Simulation summary

With DFT-r2SCAN, we obtain for FePt₆Ag intermetallic (space group P4/mmm) a mean Bader charge (Fe) of 1.08 e, a mean Bader charge (Pt) of -0.23 e and a mean Bader charge (Ag) of 0.32 e.

Calculations on skinnerite (Cu₃S₃Sb) with DFT-r2SCAN yield a mean Bader charge (Cu) of 0.48 e, a mean Bader charge (Sb) of 1.18 e and a mean Bader charge (S) of -0.88 e.

With DFT-r2SCAN, we obtain for TaPd₄Cu₅ intermetallic (space group P1̄) a mean Bader charge (Ta) of 1.48 e, a mean Bader charge (Pd) of -0.46 e and a mean Bader charge (Cu) of 0.07 e.

Calculations on RhPt6Zn (space group P4/mmm) with DFT-r2SCAN yield a mean Bader charge (Rh) of 0.32 e, a mean Bader charge (Pt) of -0.19 e and a mean Bader charge (Zn) of 0.80 e.

Calculations on V₃WFe₂ intermetallic (space group P4/mmm) with DFT-r2SCAN yield a mean Bader charge (V) of 0.77 e, a mean Bader charge (W) of -0.82 e and a mean Bader charge (Fe) of -0.74 e.

With DFT-r2SCAN, we obtain for Ni₂Cu₇Zn₃ intermetallic (space group I4/mmm) a mean Bader charge (Ni) of -0.17 e, a mean Bader charge (Cu) of -0.06 e and a mean Bader charge (Zn) of 0.25 e.

Calculations on Mn₅Ru₆Si (manganese ruthenium silicide) (space group Immm) with DFT-r2SCAN yield a mean Bader charge (Mn) of 0.70 e, a mean Bader charge (Ru) of -0.67 e and a mean Bader charge (Si) of 0.53 e.

Calculations on SrZnIn (space group C2/m) with DFT-r2SCAN yield a mean Bader charge (Sr) of 1.33 e, a mean Bader charge (Zn) of -0.59 e and a mean Bader charge (In) of -0.74 e.

Calculations on YNi2Al5 (space group I4/mmm) with DFT-r2SCAN yield a mean Bader charge (Y) of 1.28 e, a mean Bader charge (Ni) of -2.32 e and a mean Bader charge (Al) of 0.67 e.

Calculations on Ag6ZnGa8 (space group R-3) with DFT-r2SCAN yield a mean Bader charge (Ag) of -0.24 e, a mean Bader charge (Zn) of 0.34 e and a mean Bader charge (Ga) of 0.13 e.

Calculations on AmB₂Ba₂O₆ (space group C2/m) with DFT-r2SCAN yield a mean Bader charge (Ba) of 1.57 e, a mean Bader charge (Am) of 1.65 e, a mean Bader charge (B) of 2.38 e and a mean Bader charge (O) of -1.59 e.

With DFT-r2SCAN, we obtain for MgIr2Zn6 (space group R-3m) a mean Bader charge (Mg) of 1.59 e, a mean Bader charge (Ir) of -1.18 e and a mean Bader charge (Zn) of 0.13 e.

With r2SCAN+rVV10, we obtain for RbAg₃TiSe₄ (rubidium silver titanium selenide) (space group P4̄3m) a mean Bader charge (Rb) of 0.83 e, a mean Bader charge (Ag) of 0.29 e, a mean Bader charge (Ti) of 1.65 e and a mean Bader charge (Se) of -0.84 e.

With r2SCAN+rVV10, we obtain for Ba₃Sb₂ (tribarium diantimonide) (space group I4̄2d) a mean Bader charge (Ba) of 1.25 e and a mean Bader charge (Sb) of -1.87 e.

Calculations on Cr₃CoP₄ (chromium cobalt phosphide) (space group Pm) with DFT-r2SCAN yield a mean Bader charge (Cr) of 0.98 e, a mean Bader charge (Co) of 0.29 e and a mean Bader charge (P) of -0.81 e.

Calculations on YAgW₂O₈ (yttrium silver tungsten oxide) (space group P1̄) with DFT-r2SCAN yield a mean Bader charge (Ag) of 0.77 e, a mean Bader charge (Y) of 2.36 e, a mean Bader charge (W) of 3.06 e and a mean Bader charge (O) of -1.16 e.

With DFT-r2SCAN, we obtain for SrAl2(P2O7)2 (space group P-1) a mean Bader charge (Sr) of 1.72 e, a mean Bader charge (Al) of 2.63 e, a mean Bader charge (P) of 3.90 e and a mean Bader charge (O) of -1.61 e.

With DFT-r2SCAN, we obtain for La₂Mg₂Al₁₅ intermetallic (space group R3̄m) a mean Bader charge (La) of 1.30 e, a mean Bader charge (Mg) of 1.52 e and a mean Bader charge (Al) of -0.37 e.

With DFT-r2SCAN, we obtain for Mo₃Rh₅ intermetallic (space group Amm2) a mean Bader charge (Mo) of 0.78 e and a mean Bader charge (Rh) of -0.47 e.

With DFT-r2SCAN, we obtain for MnPdPtO₆ (manganese palladium platinum oxide) (space group P3̄1c) a mean Bader charge (Mn) of 1.98 e, a mean Bader charge (Pd) of 1.54 e, a mean Bader charge (Pt) of 1.73 e and a mean Bader charge (O) of -0.88 e.

With r2SCAN+rVV10, we obtain for Br₆ClNb₃S (space group P3m1) a mean Bader charge (Nb) of 1.56 e, a mean Bader charge (S) of -0.87 e, a mean Bader charge (Br) of -0.52 e and a mean Bader charge (Cl) of -0.68 e.

With DFT-r2SCAN, we obtain for Ti₃PdPt₂ intermetallic (space group Cmmm) a mean Bader charge (Ti) of 1.37 e, a mean Bader charge (Pd) of -1.04 e and a mean Bader charge (Pt) of -1.53 e.

With r2SCAN+rVV10, we obtain for C₁₀H₁₀N₆O (space group C2/c) a mean Bader charge (C) of 0.49 e, a mean Bader charge (H) of 0.24 e, a mean Bader charge (O) of -1.27 e and a mean Bader charge (N) of -0.99 e.

With DFT-r2SCAN, we obtain for Ca₃AuIn₃Si₂ (calcium gold indium silicide) (space group P6̄2m) a mean Bader charge (Ca) of 1.37 e, a mean Bader charge (Au) of -1.44 e, a mean Bader charge (In) of 0.05 e and a mean Bader charge (Si) of -1.41 e.

With r2SCAN+rVV10, we obtain for BSe₂ (boron diselenide) (space group P2₁/c) a mean Bader charge (B) of 1.06 e and a mean Bader charge (Se) of -0.53 e.

Calculations on Ba₄GeSi (space group R3̄m) with DFT-r2SCAN yield a mean Bader charge (Ba) of 1.13 e, a mean Bader charge (Ge) of -2.25 e and a mean Bader charge (Si) of -2.27 e.

With DFT-r2SCAN, we obtain for MgZr₅ intermetallic (space group P4/mmm) a mean Bader charge (Zr) of -0.20 e.

Calculations on Na₃Tl₃PbCl₈ (sodium thallium lead chloride) (space group R3̄m) with r2SCAN+rVV10 yield a mean Bader charge (Na) of 0.88 e, a mean Bader charge (Tl) of 0.73 e, a mean Bader charge (Pb) of 1.29 e and a mean Bader charge (Cl) of -0.77 e.

With DFT-r2SCAN, we obtain for SrAgZn₂Ge (strontium silver zinc germanide) (space group Imm2) a mean Bader charge (Sr) of 1.39 e, a mean Bader charge (Ag) of -0.44 e, a mean Bader charge (Zn) of -0.11 e and a mean Bader charge (Ge) of -0.74 e.

Calculations on GeIn₂Li₂S₆ (space group Cc) with DFT-r2SCAN yield a mean Bader charge (Li) of 0.90 e, a mean Bader charge (In) of 1.36 e, a mean Bader charge (Ge) of 1.45 e and a mean Bader charge (S) of -1.00 e.

With DFT-r2SCAN, we obtain for TiSb (titanium monoantimonide) (space group Cmcm) a mean Bader charge (Ti) of 1.13 e and a mean Bader charge (Sb) of -1.13 e.

Calculations on Tl2Pt2O7 (space group Fd-3m) with DFT-r2SCAN yield a mean Bader charge (Tl) of 1.61 e, a mean Bader charge (Pt) of 1.70 e and a mean Bader charge (O) of -0.95 e.